First-principles data

DFT-r2SCAN run on intermetallic Hf4ZrCo5 in No. 123 finished: net magnetization = 0.36 T, P(EF) = 60 %